Calculated properties

Q: What does DFT-PBEsol give for CuPdCo$_4$ [P$\bar{6}$]?
A: The unit cell volume is 67.94 Å³ and the number of formula units Z is 1.

Task: estimate the PET-MAD-S 1.6 (machine-learned potential) result for GaInSc$_2$N$_4$ [P4mm].
Answer: volume of the conventional unit cell 89.67 Å³, number of formula units Z 1 and volume per atom 11.21 Å³

Q: What does DFT (r2SCAN) give for FeHf$_6$TeS [P$\bar{6}$] (remark: doubtful)?
A: The unit-cell volume is 169.8 Å³, the number of formula units Z is 1 and the volume per atom is 18.87 Å³.

Task: estimate the PET-OMat-S (machine-learned potential) result for SnAg$_3$KSe$_4$ [P$\bar{4}$3m].
Answer: cell volume (Z = 1) 298.4 Å³

Task: estimate the HISS+SOC result for IrO2 [P42/mnm].
Answer: conventional cell volume 62.47 Å³ and number of formula units Z 2

Q: What does r2SCANh give for WTe$_3$O$_{12}$ [P$\bar{1}$]?
A: The unit cell volume is 186.9 Å³ and the number of formula units Z is 1.

Task: estimate the hybrid DFT (HSE06) result for Fe4C2AsSe [P-6m2] (remark: doubtful: it relaxed to a cell whose proportions differ from the given one's by over 8%).
Answer: volume of the unit cell 99.77 Å³ and number of atoms in the cell 8

Task: estimate the r2SCAN+U result for BaMo$_3$B$_4$O$_{12}$ [C2].
Answer: cell volume 459.6 Å³ and number of formula units Z 2

Task: estimate the optPBE-vdW result for Cu$_3$Pt [Cmmm].
Answer: unit cell volume (Z = 2) 106.0 Å³

Q: What does BLYP give for In$_2$La$_4$CaSrN$_2$ [I4/mmm]?
A: The conventional cell volume is 568.6 Å³, the number of formula units Z is 2 and the volume per atom is 28.43 Å³.

Q: What does LAK give for ZrHgN$_2$ [R$\bar{3}$m]?
A: The cell volume (hexagonal axes) is 169.8 Å³ and the number of atoms in the cell is 12.

Task: estimate the PBE+D3(BJ) result for ZrSnS3Se [P3m1].
Answer: unit cell volume (6 atoms) 137.3 Å³ and volume per atom 22.89 Å³

Task: estimate the DFT-PBEsol result for CsPbBrCl2 [P4/mmm].
Answer: cell volume V 184.9 Å³ and number of atoms in the cell 5

Q: What does r2SCAN+rVV10 give for Ag [P4$_1$32]?
A: The unit cell volume is 348.4 Å³, the number of atoms in the cell is 20 and the volume per atom is 17.42 Å³.

Task: estimate the AM05 result for CuYSi [P4/nmm].
Answer: volume of the unit cell (6 atoms) 106.9 Å³

Task: estimate the CHGNet 0.3.0 (machine-learned potential) result for Ta2MoO8 [Cmm2].
Answer: unit cell volume (22 atoms) 314.6 Å³

Task: estimate the r2SCAN+rVV10 result for Au$_2$Co$_2$Se$_5$ [C2/m].
Answer: unit-cell volume 831.2 Å³, number of atoms in the cell 36 and volume per atom 23.09 Å³

Q: What does DFT-PBEsol give for Bi$_2$ZnZr$_6$ [P$\bar{6}$2m]?
A: The cell volume is 198.6 Å³ and the number of atoms in the cell is 9.

Q: What does DFT (r2SCAN) give for EuOHF [C2/m]?
A: The cell volume V (16 atoms) is 221.9 Å³.

Task: estimate the PET-OMAD-S (machine-learned potential) result for Sn5Se3Te2 [C2/m].
Answer: cell volume 562.9 Å³, number of formula units Z 2 and volume per atom 28.14 Å³

Task: estimate the DFT-PBE result for Na$_2$O [Pn$\bar{3}$m].
Answer: volume of the unit cell 129.0 Å³ and number of formula units Z 2

Task: estimate the r2SCAN+rVV10 result for TiZn$_2$PbO$_6$ [R3].
Answer: volume of the unit cell (hexagonal axes, 30 atoms) 334.2 Å³ and volume per atom 11.14 Å³

Q: What does DFT (r2SCAN) give for Ti3Ge [I-4]?
A: The volume of the conventional unit cell (32 atoms) is 536.0 Å³.

Task: estimate the rev-vdW-DF2 result for TaP [I41md].
Answer: unit-cell volume (Z = 4) 126.4 Å³

Q: What does DFT (r2SCAN) give for LaRb$_3$I$_6$ [C2/m]?
A: The unit-cell volume (20 atoms) is 1066 Å³.

Q: What does DFT (r2SCAN) give for ZrPbO$_3$ [Amm2]?
A: The volume of the unit cell is 146.9 Å³ and the number of formula units Z is 2.

Q: What does DFT (r2SCAN) give for ZrSSe [Pnma]?
A: The volume of the conventional unit cell (12 atoms) is 262.8 Å³.

Q: What does DFT (r2SCAN) give for Zn$_2$Sr [I4$_1$/amd]?
A: The cell volume V (12 atoms) is 303.8 Å³ and the volume per atom is 25.32 Å³.

Q: What does rVV10 give for HfSnPtSeS5 [P1]?
A: The cell volume V (Z = 1) is 207.9 Å³ and the volume per atom is 23.10 Å³.

Task: estimate the DFT (r2SCAN) result for Rh$_4$RuHf$_3$ [Pbam].
Answer: volume of the unit cell 257.6 Å³ and number of atoms in the cell 16

Q: What does DFT-PBEsol give for HfSc$_2$S$_4$ [Cmmm]?
A: The unit cell volume (Z = 2) is 264.7 Å³.

Task: estimate the DFT (r2SCAN) result for BeZr$_2$P [P2$_1$/m].
Answer: cell volume V 128.4 Å³, number of formula units Z 2 and volume per atom 16.05 Å³